Simulation summary

formula & space group & system & functional & remark & result \\
\hline
amorphous Si58Al33Sr9 oxide & - & - & r2SCAN+rVV10 & a learned potential made the glass & harmonic heat capacity (500 K) 0.905 J/(g K); harmonic heat capacity (600 K) 0.960 J/(g K) \\
hexagonal lanthanum yttrium oxide LaYO3 & P-6m2 & +1.6% biaxial strain parallel to (0001), zero out-of-plane strain & RS-DDH & - & calculated band gap 4.11 eV \\